1. Al₂₄Ga₁₂N₃₆:(C–Si): HSE06 level and multiphonon plus radiative capture, with detailed balance peak temperature in the DLTS spectrum 356 K